Computed values

- monoclinic HfMo$_{2}$O$_{8}$ (C2/c, monoclinic), p-type carriers: r2SCAN with spin–orbit coupling 900 K Seebeck coefficient when doped to 1e+18 carriers per cubic centimeter 848 uV/K, 900 K Seebeck coefficient when doped to 1e+19 carriers per cubic centimeter 650 uV/K, 900 K Seebeck coefficient when doped to 1e+20 carriers per cubic centimeter 452 uV/K, 900 K Seebeck coefficient when doped to 1e+21 carriers per cubic centimeter 255 uV/K
- barium aluminum phosphide Ba$_{3}$AlP$_{3}$ (Cmce, orthorhombic), p-type carriers: HSE06 with spin–orbit coupling 900 K Seebeck coefficient when doped to 1e+18 carriers per cubic centimeter 710 uV/K, 900 K Seebeck coefficient when doped to 1e+19 carriers per cubic centimeter 520 uV/K, 900 K Seebeck coefficient when doped to 1e+20 carriers per cubic centimeter 323 uV/K, 900 K Seebeck coefficient when doped to 1e+21 carriers per cubic centimeter 140 uV/K
- indium aluminum nitride InAl$_{7}$N$_{8}$ (Cm, monoclinic), p-type carriers: r2SCAN with spin–orbit coupling 900 K Seebeck coefficient when doped to 1e+18 carriers per cubic centimeter 842 uV/K, 900 K Seebeck coefficient when doped to 1e+19 carriers per cubic centimeter 643 uV/K, 900 K Seebeck coefficient when doped to 1e+20 carriers per cubic centimeter 445 uV/K, 900 K Seebeck coefficient when doped to 1e+21 carriers per cubic centimeter 251 uV/K
- BiTeSe (C2/m, monoclinic), p-type carriers: r2SCAN with spin–orbit coupling (remark: The undoped crystal's own electrons and holes change the coefficient by 10 μV/K or more up to 10¹⁹ per cm³ at 300 K, up to 10²⁰ at 600 K and up to 10²⁰ at 900 K, and the second set's often at heavier doping and lower temperature too. Those values, of which some even have their sign reversed, hang on the gap, and on giving electrons and holes the same relaxation time. r2SCAN usually makes a gap too narrow. HSE06 gives these bands a gap of 0.04 eV) 900 K Seebeck coefficient when doped to 1e+18 carriers per cubic centimeter -4 uV/K, 900 K Seebeck coefficient when doped to 1e+19 carriers per cubic centimeter 10 uV/K, 900 K Seebeck coefficient when doped to 1e+20 carriers per cubic centimeter 128 uV/K, 900 K Seebeck coefficient when doped to 1e+21 carriers per cubic centimeter 131 uV/K
- Cu$_{2}$HgSnSe$_{2}$S$_{2}$ (Fmm2, orthorhombic), conduction electrons: r2SCAN with spin–orbit coupling (remark: The undoped crystal's own electrons and holes change the coefficient by 10 μV/K or more up to 10¹⁸ per cm³ at 300 K, up to 10¹⁹ at 600 K and up to 10¹⁹ at 900 K, and the second set's often at heavier doping and lower temperature too. Those values hang on the gap, and on giving electrons and holes the same relaxation time. r2SCAN usually makes a gap too narrow. HSE06 gives these bands a gap of 0.54 eV) 900 K Seebeck coefficient when doped to 1e+18 carriers per cubic centimeter -66 uV/K, 900 K Seebeck coefficient when doped to 1e+19 carriers per cubic centimeter -86 uV/K, 900 K Seebeck coefficient when doped to 1e+20 carriers per cubic centimeter -124 uV/K
- CaMg2(SO4)3 (P63/m), electrons: HSE06 with spin–orbit coupling 900 K Seebeck coefficient when doped to 1e+18 carriers per cubic centimeter -577 uV/K, 900 K Seebeck coefficient when doped to 1e+19 carriers per cubic centimeter -380 uV/K, 900 K Seebeck coefficient when doped to 1e+20 carriers per cubic centimeter -191 uV/K, 900 K Seebeck coefficient when doped to 1e+21 carriers per cubic centimeter -46 uV/K
- beta-Zn2V2O7 (C2/m), electrons: HSE06 with spin–orbit coupling 900 K Seebeck coefficient when doped to 1e+18 carriers per cubic centimeter -822 uV/K, 900 K Seebeck coefficient when doped to 1e+19 carriers per cubic centimeter -624 uV/K, 900 K Seebeck coefficient when doped to 1e+20 carriers per cubic centimeter -426 uV/K, 900 K Seebeck coefficient when doped to 1e+21 carriers per cubic centimeter -232 uV/K
- Sr$_{2}$MgTeO$_{6}$ (C2/m, monoclinic), conduction electrons: HSE06 with spin–orbit coupling 900 K Seebeck coefficient when doped to 1e+18 carriers per cubic centimeter -528 uV/K, 900 K Seebeck coefficient when doped to 1e+19 carriers per cubic centimeter -332 uV/K, 900 K Seebeck coefficient when doped to 1e+20 carriers per cubic centimeter -151 uV/K
- Zn$_{6}$VO$_{4}$(PO$_{4}$)$_{3}$ (P1, triclinic), conduction electrons: r2SCAN with spin–orbit coupling (remark: The electrons are so heavy that they may hop rather than move in bands, which the calculation assumes) 900 K Seebeck coefficient when doped to 1e+18 carriers per cubic centimeter -778 uV/K, 900 K Seebeck coefficient when doped to 1e+19 carriers per cubic centimeter -579 uV/K, 900 K Seebeck coefficient when doped to 1e+20 carriers per cubic centimeter -380 uV/K, 900 K Seebeck coefficient when doped to 1e+21 carriers per cubic centimeter -176 uV/K
- barium palladium silicide BaPdSi (P2$_{1}$3, cubic), p-type carriers: HSE06 with spin–orbit coupling 900 K Seebeck coefficient when doped to 1e+18 carriers per cubic centimeter 22 uV/K, 900 K Seebeck coefficient when doped to 1e+19 carriers per cubic centimeter 22 uV/K, 900 K Seebeck coefficient when doped to 1e+20 carriers per cubic centimeter 23 uV/K, 900 K Seebeck coefficient when doped to 1e+21 carriers per cubic centimeter 26 uV/K
- SrTeO$_{4}$ (Pbcn, orthorhombic), conduction electrons: HSE06 with spin–orbit coupling 900 K Seebeck coefficient when doped to 1e+18 carriers per cubic centimeter -561 uV/K, 900 K Seebeck coefficient when doped to 1e+19 carriers per cubic centimeter -364 uV/K, 900 K Seebeck coefficient when doped to 1e+20 carriers per cubic centimeter -178 uV/K, 900 K Seebeck coefficient when doped to 1e+21 carriers per cubic centimeter -51 uV/K
- bismuth copper oxide BiCuO$_{2}$ (C2/m, monoclinic), conduction electrons: HSE06 with spin–orbit coupling 900 K Seebeck coefficient when doped to 1e+18 carriers per cubic centimeter -536 uV/K, 900 K Seebeck coefficient when doped to 1e+19 carriers per cubic centimeter -339 uV/K, 900 K Seebeck coefficient when doped to 1e+20 carriers per cubic centimeter -158 uV/K
- BeAs2 (P21/c), holes: r2SCAN with spin–orbit coupling (remark: The undoped crystal's own electrons and holes change the coefficient by 10 μV/K or more up to 10¹⁸ per cm³ at 900 K, and the second set's often at heavier doping and lower temperature too. Those values hang on the gap, and on giving electrons and holes the same relaxation time. r2SCAN usually makes a gap too narrow. HSE06 gives these bands a gap of 1.40 eV) 900 K Seebeck coefficient when doped to 1e+18 carriers per cubic centimeter 518 uV/K, 900 K Seebeck coefficient when doped to 1e+19 carriers per cubic centimeter 422 uV/K, 900 K Seebeck coefficient when doped to 1e+20 carriers per cubic centimeter 230 uV/K, 900 K Seebeck coefficient when doped to 1e+21 carriers per cubic centimeter 81 uV/K
- ScSiSe$_{3}$ (R-3, rhombohedral), p-type carriers: r2SCAN with spin–orbit coupling (remark: The undoped crystal's own electrons and holes change the coefficient by 10 μV/K or more up to 10¹⁸ per cm³ at 900 K, and the second set's often at heavier doping and lower temperature too. Those values hang on the gap, and on giving electrons and holes the same relaxation time. r2SCAN usually makes a gap too narrow. HSE06 gives these bands a gap of 2.02 eV) 900 K Seebeck coefficient when doped to 1e+18 carriers per cubic centimeter 750 uV/K, 900 K Seebeck coefficient when doped to 1e+19 carriers per cubic centimeter 595 uV/K, 900 K Seebeck coefficient when doped to 1e+20 carriers per cubic centimeter 397 uV/K, 900 K Seebeck coefficient when doped to 1e+21 carriers per cubic centimeter 197 uV/K
- Ga$_{2}$TeSe$_{4}$ (I4/m, tetragonal), p-type carriers: r2SCAN with spin–orbit coupling 900 K Seebeck coefficient when doped to 1e+18 carriers per cubic centimeter 749 uV/K, 900 K Seebeck coefficient when doped to 1e+19 carriers per cubic centimeter 551 uV/K, 900 K Seebeck coefficient when doped to 1e+20 carriers per cubic centimeter 355 uV/K, 900 K Seebeck coefficient when doped to 1e+21 carriers per cubic centimeter 177 uV/K
- barium magnesium fluoride BaMgF$_{4}$ (Cmc2$_{1}$, orthorhombic), conduction electrons: r2SCAN with spin–orbit coupling 900 K Seebeck coefficient when doped to 1e+18 carriers per cubic centimeter -558 uV/K, 900 K Seebeck coefficient when doped to 1e+19 carriers per cubic centimeter -361 uV/K, 900 K Seebeck coefficient when doped to 1e+20 carriers per cubic centimeter -175 uV/K
- HoAuGe (P63mc), holes: r2SCAN with spin–orbit coupling (remark: The undoped crystal's own electrons and holes change the coefficient by 10 μV/K or more up to 10²⁰ per cm³ at 300 K, up to 10²⁰ at 600 K and up to 10²⁰ at 900 K, and the second set's often at heavier doping and lower temperature too. Those values, of which some even have their sign reversed, hang on the overlap, and on giving electrons and holes the same relaxation time. r2SCAN can close a real gap. In the DFT code and without spin-orbit coupling, HSE06 gives these bands no gap) 900 K Seebeck coefficient when doped to 1e+18 carriers per cubic centimeter -20 uV/K, 900 K Seebeck coefficient when doped to 1e+19 carriers per cubic centimeter -19 uV/K, 900 K Seebeck coefficient when doped to 1e+20 carriers per cubic centimeter -7 uV/K, 900 K Seebeck coefficient when doped to 1e+21 carriers per cubic centimeter 49 uV/K
- LaPdScTe3 (P21/m), electrons: r2SCAN with spin–orbit coupling (remark: The undoped crystal's own electrons and holes change the coefficient by 10 μV/K or more up to 10²⁰ per cm³ at 300 K, up to 10²⁰ at 600 K and up to 10²⁰ at 900 K, and the second set's often at heavier doping and lower temperature too. Those values hang on the overlap, and on giving electrons and holes the same relaxation time. r2SCAN can close a real gap. HSE06 gives these bands no gap) 900 K Seebeck coefficient when doped to 1e+18 carriers per cubic centimeter -26 uV/K, 900 K Seebeck coefficient when doped to 1e+19 carriers per cubic centimeter -28 uV/K, 900 K Seebeck coefficient when doped to 1e+20 carriers per cubic centimeter -49 uV/K, 900 K Seebeck coefficient when doped to 1e+21 carriers per cubic centimeter -62 uV/K
- kappa-Ga2O3 (Pna21), holes: HSE06 with spin–orbit coupling (remark: The holes are so heavy that they may hop rather than move in bands, which the calculation assumes) 900 K Seebeck coefficient when doped to 1e+18 carriers per cubic centimeter 853 uV/K, 900 K Seebeck coefficient when doped to 1e+19 carriers per cubic centimeter 654 uV/K, 900 K Seebeck coefficient when doped to 1e+20 carriers per cubic centimeter 456 uV/K, 900 K Seebeck coefficient when doped to 1e+21 carriers per cubic centimeter 260 uV/K
- BiAlTeO$_{6}$ (P312, trigonal), conduction electrons: r2SCAN with spin–orbit coupling 900 K Seebeck coefficient when doped to 1e+18 carriers per cubic centimeter -644 uV/K, 900 K Seebeck coefficient when doped to 1e+19 carriers per cubic centimeter -447 uV/K, 900 K Seebeck coefficient when doped to 1e+20 carriers per cubic centimeter -258 uV/K, 900 K Seebeck coefficient when doped to 1e+21 carriers per cubic centimeter -105 uV/K
- HfZr2Se6 (P-3m1), electrons: HSE06 with spin–orbit coupling 900 K Seebeck coefficient when doped to 1e+18 carriers per cubic centimeter -245 uV/K, 900 K Seebeck coefficient when doped to 1e+19 carriers per cubic centimeter -502 uV/K, 900 K Seebeck coefficient when doped to 1e+20 carriers per cubic centimeter -324 uV/K, 900 K Seebeck coefficient when doped to 1e+21 carriers per cubic centimeter -145 uV/K
- Sb$_{2}$Se$_{3}$ (Fdd2, orthorhombic), conduction electrons: r2SCAN with spin–orbit coupling (remark: The undoped crystal's own electrons and holes change the coefficient by 10 μV/K or more up to 10¹⁹ per cm³ at 600 K and up to 10²⁰ at 900 K, and the second set's often at heavier doping and lower temperature too. Those values hang on the gap, and on giving electrons and holes the same relaxation time. r2SCAN usually makes a gap too narrow. HSE06 gives these bands a gap of 0.39 eV) 900 K Seebeck coefficient when doped to 1e+18 carriers per cubic centimeter -40 uV/K, 900 K Seebeck coefficient when doped to 1e+19 carriers per cubic centimeter -111 uV/K, 900 K Seebeck coefficient when doped to 1e+20 carriers per cubic centimeter -202 uV/K, 900 K Seebeck coefficient when doped to 1e+21 carriers per cubic centimeter -91 uV/K
- SiP2Se6 (R3), holes: r2SCAN with spin–orbit coupling (remark: The undoped crystal's own electrons and holes change the coefficient by 10 μV/K or more up to 10¹⁸ per cm³ at 900 K, and the second set's often at heavier doping and lower temperature too. Those values hang on the gap, and on giving electrons and holes the same relaxation time. r2SCAN usually makes a gap too narrow. HSE06 gives these bands a gap of 1.72 eV) 900 K Seebeck coefficient when doped to 1e+18 carriers per cubic centimeter 779 uV/K, 900 K Seebeck coefficient when doped to 1e+19 carriers per cubic centimeter 631 uV/K, 900 K Seebeck coefficient when doped to 1e+20 carriers per cubic centimeter 433 uV/K, 900 K Seebeck coefficient when doped to 1e+21 carriers per cubic centimeter 237 uV/K
- Ag$_{2}$CdSnTe$_{2}$Se$_{2}$ (Fmm2, orthorhombic), p-type carriers: r2SCAN with spin–orbit coupling (remark: The undoped crystal's own electrons and holes change the coefficient by 10 μV/K or more up to 10¹⁹ per cm³ at 300 K, up to 10²⁰ at 600 K and up to 10²⁰ at 900 K, and the second set's often at heavier doping and lower temperature too. Those values, of which some even have their sign reversed, hang on the gap, and on giving electrons and holes the same relaxation time. r2SCAN usually makes a gap too narrow. HSE06 gives these bands a gap of 0.35 eV) 900 K Seebeck coefficient when doped to 1e+18 carriers per cubic centimeter -33 uV/K, 900 K Seebeck coefficient when doped to 1e+19 carriers per cubic centimeter 7 uV/K, 900 K Seebeck coefficient when doped to 1e+20 carriers per cubic centimeter 202 uV/K, 900 K Seebeck coefficient when doped to 1e+21 carriers per cubic centimeter 116 uV/K
- SnF4 (I4/mmm), electrons: HSE06 with spin–orbit coupling 900 K Seebeck coefficient when doped to 1e+18 carriers per cubic centimeter -563 uV/K, 900 K Seebeck coefficient when doped to 1e+19 carriers per cubic centimeter -366 uV/K, 900 K Seebeck coefficient when doped to 1e+20 carriers per cubic centimeter -180 uV/K
- half-Heusler LiZnAs (F-43m, cubic), p-type carriers: HSE06 with spin–orbit coupling 900 K Seebeck coefficient when doped to 1e+18 carriers per cubic centimeter 617 uV/K, 900 K Seebeck coefficient when doped to 1e+19 carriers per cubic centimeter 420 uV/K, 900 K Seebeck coefficient when doped to 1e+20 carriers per cubic centimeter 236 uV/K, 900 K Seebeck coefficient when doped to 1e+21 carriers per cubic centimeter 99 uV/K
- cesium sodium bismuth chloride Cs$_{2}$NaBiCl$_{6}$ (Fm-3m, cubic), conduction electrons: HSE06 with spin–orbit coupling 900 K Seebeck coefficient when doped to 1e+18 carriers per cubic centimeter -719 uV/K, 900 K Seebeck coefficient when doped to 1e+19 carriers per cubic centimeter -521 uV/K, 900 K Seebeck coefficient when doped to 1e+20 carriers per cubic centimeter -323 uV/K, 900 K Seebeck coefficient when doped to 1e+21 carriers per cubic centimeter -126 uV/K
- olivine-type Ca$_{2}$SiS$_{4}$, p-type carriers: HSE06 with spin–orbit coupling 900 K Seebeck coefficient when doped to 1e+18 carriers per cubic centimeter 734 uV/K, 900 K Seebeck coefficient when doped to 1e+19 carriers per cubic centimeter 536 uV/K, 900 K Seebeck coefficient when doped to 1e+20 carriers per cubic centimeter 339 uV/K, 900 K Seebeck coefficient when doped to 1e+21 carriers per cubic centimeter 155 uV/K
- Si2SeS3 (Cm), holes: r2SCAN with spin–orbit coupling 900 K Seebeck coefficient when doped to 1e+18 carriers per cubic centimeter 751 uV/K, 900 K Seebeck coefficient when doped to 1e+19 carriers per cubic centimeter 553 uV/K, 900 K Seebeck coefficient when doped to 1e+20 carriers per cubic centimeter 355 uV/K, 900 K Seebeck coefficient when doped to 1e+21 carriers per cubic centimeter 158 uV/K
- Zr(SO$_{4}$)$_{2}$ (Pnma, orthorhombic), conduction electrons: HSE06 with spin–orbit coupling 900 K Seebeck coefficient when doped to 1e+18 carriers per cubic centimeter -767 uV/K, 900 K Seebeck coefficient when doped to 1e+19 carriers per cubic centimeter -568 uV/K, 900 K Seebeck coefficient when doped to 1e+20 carriers per cubic centimeter -370 uV/K, 900 K Seebeck coefficient when doped to 1e+21 carriers per cubic centimeter -174 uV/K
- monoclinic Dy$_{2}$O$_{3}$ (C2/m, monoclinic), conduction electrons: hybrid DFT (HSE06) 900 K Seebeck coefficient when doped to 1e+18 carriers per cubic centimeter -652 uV/K, 900 K Seebeck coefficient when doped to 1e+19 carriers per cubic centimeter -454 uV/K, 900 K Seebeck coefficient when doped to 1e+20 carriers per cubic centimeter -262 uV/K, 900 K Seebeck coefficient when doped to 1e+21 carriers per cubic centimeter -106 uV/K
- LiMg(NH3)2(BH4)3 (P63/m), holes: r2SCAN with spin–orbit coupling 900 K Seebeck coefficient when doped to 1e+18 carriers per cubic centimeter 848 uV/K, 900 K Seebeck coefficient when doped to 1e+19 carriers per cubic centimeter 650 uV/K, 900 K Seebeck coefficient when doped to 1e+20 carriers per cubic centimeter 452 uV/K, 900 K Seebeck coefficient when doped to 1e+21 carriers per cubic centimeter 258 uV/K